Calculated properties

InGaZnO4 [P2/m], vacancy of Zn next to a vacancy of Zn, an ordered alloy by HSE06 hybrid DFT (remark: v_Zn–v_Zn can rearrange into a lower defect) → metastable (1-/2-) double acceptor level above the valence band 2.16 eV, metastable (1-/2-) double acceptor level below the conduction band 0.82 eV, metastable (2-/3-) triple acceptor level above the valence band 1.89 eV, metastable (2-/3-) triple acceptor level below the conduction band 1.09 eV